{"formula": "VMgO3", "sg": "R-3", "case": "double counting: following, kelvin: 600", "xc": "PBEsol+DMFT at 600 K", "percentage of magnetic-ion-derived states at the poorer edge of the DMFT gap E_g, reported as 0 if E_g is zero or set by a wide band [%]": 0.0}
{"formula": "CoNi2Ge", "sg": "I4/mmm", "case": "double counting: fixed, kelvin: 600", "xc": "PBEsol+DMFT at 600 K with a fixed double counting", "percentage of magnetic-ion-derived states at the poorer edge of the DMFT gap E_g, reported as 0 if E_g is zero or set by a wide band [%]": 0.0, "average long-lived magnetic moment of the Co atoms from DMFT [Bohr magnetons]": 0.8}
{"formula": "ZnMn3C", "sg": "Pm-3m", "case": "double counting: fixed, kelvin: 600", "xc": "PBEsol+DMFT at 600 K with a fixed double counting", "percentage of magnetic-ion-derived states at the poorer edge of the DMFT gap E_g, reported as 0 if E_g is zero or set by a wide band [%]": 0.0}
{"formula": "Ni2CsSe2", "sg": "I4/mmm", "case": "double counting: fixed, kelvin: 600", "xc": "PBEsol+DMFT at 600 K with a fixed double counting", "percentage of magnetic-ion-derived states at the poorer edge of the DMFT gap E_g, reported as 0 if E_g is zero or set by a wide band [%]": 0.0}
{"formula": "PtNiCo4", "sg": "P-6", "case": "double counting: fixed, kelvin: 600", "xc": "PBEsol+DMFT at 600 K with a fixed double counting", "percentage of magnetic-ion-derived states at the poorer edge of the DMFT gap E_g, reported as 0 if E_g is zero or set by a wide band [%]": 0.0}
{"formula": "Mn4LaSb12", "sg": "Im-3", "case": "double counting: fixed, kelvin: 600", "xc": "PBEsol+DMFT at 600 K with a fixed double counting", "percentage of magnetic-ion-derived states at the poorer edge of the DMFT gap E_g, reported as 0 if E_g is zero or set by a wide band [%]": 0.0}
{"formula": "Ru2MnGe", "sg": "Fm-3m", "case": "double counting: fixed, kelvin: 600", "xc": "PBEsol+DMFT at 600 K with a fixed double counting", "percentage of magnetic-ion-derived states at the poorer edge of the DMFT gap E_g, reported as 0 if E_g is zero or set by a wide band [%]": 0.0}
{"formula": "Fe3GeTe", "sg": "P-6m2", "case": "double counting: fixed, kelvin: 600", "xc": "PBEsol+DMFT at 600 K with a fixed double counting", "percentage of magnetic-ion-derived states at the poorer edge of the DMFT gap E_g, reported as 0 if E_g is zero or set by a wide band [%]": 0.0}
{"formula": "Co3MnC", "sg": "Pm-3m", "case": "double counting: fixed, kelvin: 600", "xc": "PBEsol+DMFT at 600 K with a fixed double counting", "percentage of magnetic-ion-derived states at the poorer edge of the DMFT gap E_g, reported as 0 if E_g is zero or set by a wide band [%]": 0.0}
{"formula": "Be2Fe5P", "sg": "I4/mcm", "case": "double counting: fixed, kelvin: 1200", "xc": "PBEsol+DMFT at 1200 K with a fixed double counting", "percentage of magnetic-ion-derived states at the poorer edge of the DMFT gap E_g, reported as 0 if E_g is zero or set by a wide band [%]": 0.0}
{"formula": "NaRh2H7", "sg": "Cmmm", "case": "double counting: fixed, kelvin: 600", "xc": "PBEsol+DMFT at 600 K with a fixed double counting", "percentage of magnetic-ion-derived states at the poorer edge of the DMFT gap E_g, reported as 0 if E_g is zero or set by a wide band [%]": 0.0}
{"formula": "NbCo3N4", "sg": "P-43m", "case": "double counting: fixed, kelvin: 600", "xc": "PBEsol+DMFT at 600 K with a fixed double counting", "percentage of magnetic-ion-derived states at the poorer edge of the DMFT gap E_g, reported as 0 if E_g is zero or set by a wide band [%]": 0.0, "average long-lived magnetic moment of the Co atoms from DMFT [Bohr magnetons]": 1.0}